DFT results

Y4GeBiSe2 in P2/m
functional: r2SCAN+rVV10
formation energy from the elements: -1.61 eV/atom

Ce3O4Te in P4/mmm
functional: r2SCAN+U
formation energy from the elements: -3.50 eV/atom

VW3Se6Te2 in P-6m2
functional: r2SCAN
remark: doubtful: it includes the strain energy of another functional's geometry
formation energy from the elements: -0.53 eV/atom

TaWPd6 in Cmmm
functional: PET-OMat-S (machine-learned potential)
formation energy from the elements: -0.26 eV/atom

SrAl2O4 in P21
functional: r2SCAN
formation energy from the elements: -3.32 eV/atom
expt.: formation enthalpy -2338.9 kJ/mol (α, 298 K)

Cu2ZnIn in P4/mmm
functional: r2SCAN
formation energy from the elements: -0.01 eV/atom

Yb2Ni4SnPb in P4/mmm
functional: r2SCAN
remark: doubtful
formation energy from the elements: -0.10 eV/atom

CaZn2CoTe4 in Pmn21
functional: r2SCAN
formation energy from the elements: -0.73 eV/atom

La4Al3O10 in I4/mmm
functional: r2SCAN+rVV10
formation energy from the elements: -3.60 eV/atom

BiZr2O2 in I4/mmm
functional: r2SCAN
formation energy from the elements: -2.37 eV/atom

ScNbF7 in Fmmm
functional: r2SCAN+rVV10
formation energy from the elements: -3.72 eV/atom

Nb5MnRu10B4 in P4/m
functional: r2SCAN
formation energy from the elements: -0.50 eV/atom